Computed values

Sc2MgSn2 (P4/mbm) by r2SCAN meta-GGA -> E_above_hull 49 meV atom⁻¹, crystal binding energy relative to isolated atoms 3.81 eV atom⁻¹, N(E$_F$) 0.37 per eV per atom, unrenormalised electronic heat capacity coefficient 4.35 mJ/(mol K²), ρ$_{calc}$ 5.01 g/cc, SOC-corrected formation energy -0.552 eV atom⁻¹
Ta$_2$Te (P4/nmm) by r²SCAN+rVV10 -> C$_v$(50 K) 30.0 J/(mol K), C$_v$(100 K) 56.7 J/(mol K), C$_v$(200 K) 69.6 J/(mol K), C$_v$(298 K) 72.3 J/(mol K), C$_v$(600 K) 74.1 J/(mol K), C$_v$(1000 K) 74.7 J/(mol K)
D022 InPd$_3$ by r2SCAN meta-GGA -> C$_v$(50 K) 38.8 J/(mol K), C$_v$(100 K) 74.8 J/(mol K), C$_v$(200 K) 92.4 J/(mol K), C$_v$(298 K) 96.4 J/(mol K), C$_v$(600 K) 98.8 J/(mol K), C$_v$(1000 K) 99.6 J/(mol K)
CoIrLa$_8$Pd$_2$ (P2/m) by r2SCAN meta-GGA -> E_above_hull 80 meV atom⁻¹, crystal binding energy relative to isolated atoms 4.70 eV atom⁻¹, N(E$_F$) 0.78 per eV per atom, unrenormalised electronic heat capacity coefficient 22.2 mJ/(mol K²), ρ$_{calc}$ 6.87 g/cc, SOC-corrected formation energy -0.400 eV atom⁻¹
BaGa$_9$Rh$_2$ (P6/mmm) by r2SCAN meta-GGA -> E_above_hull 17 meV atom⁻¹, crystal binding energy relative to isolated atoms 3.69 eV atom⁻¹, N(E$_F$) 0.15 per eV per atom, unrenormalised electronic heat capacity coefficient 4.1 mJ/(mol K²), ρ$_{calc}$ 7.10 g/cc
BeN$_4$Si$_2$Zn (Pc) by r²SCAN, harmonic, at constant volume -> harmonic heat capacity C$_V$ at 298 K (r2SCAN) 114.4 J/(mol K)
Fe$_2$Pd$_8$Ti (C2/m) by r2SCAN meta-GGA -> E_above_hull 36 meV atom⁻¹, crystal binding energy relative to isolated atoms 4.57 eV atom⁻¹, N(E$_F$) 0.54 per eV per atom, unrenormalised electronic heat capacity coefficient 14.1 mJ/(mol K²), ρ$_{calc}$ 10.5 g/cc
Na$_2$O$_6$OsTl$_3$ (C2/m) by r2SCAN meta-GGA -> E_above_hull 13 meV atom⁻¹, crystal binding energy relative to isolated atoms 3.97 eV atom⁻¹, N(E$_F$) 0.20 per eV per atom, unrenormalised electronic heat capacity coefficient 5.8 mJ/(mol K²), ρ$_{calc}$ 8.62 g/cc, SOC-corrected formation energy -1.143 eV atom⁻¹
AsHfNi$_5$ (P4/mmm) by PBEsol+DMFT -> Sommerfeld parameter γ 12.278 mJ/(mol K²)
Au$_5$Zn$_8$ in which Ni and Sn respectively replace 4 of 10 Au and 2 of 16 Zn atoms by r2SCAN meta-GGA (remark: it fails the test of stability) -> relative formation volume -5.34 %, formation energy (E$_{form}$) -0.193 eV/atom, energy above competing phases 0.022 eV/atom
AlCuSrZn (R3m) by r2SCAN meta-GGA -> E_above_hull 19 meV atom⁻¹, crystal binding energy relative to isolated atoms 2.96 eV atom⁻¹, N(E$_F$) 0.39 per eV per atom, unrenormalised electronic heat capacity coefficient 3.72 mJ/(mol K²), ρ$_{calc}$ 4.58 g/cc
Pd2Sn3 (P-3m1) by PBEsol+DMFT -> Sommerfeld parameter γ 4.690 mJ/(mol K²)